Computed values

Calculations on FeVB$_2$O$_6$ (R$\bar{3}$) (start: r²SCAN) with spin-polarised G0W0@r2SCAN (with r2SCAN+U's spin-orbit coupling added) yield a conduction band edge spin splitting (r2SCAN+G0W0 with SOC) of 1.64 eV and a position of the lowest empty d state relative to the CBM from r²SCAN-based G₀W₀ with spin-orbit coupling of 0.00 eV.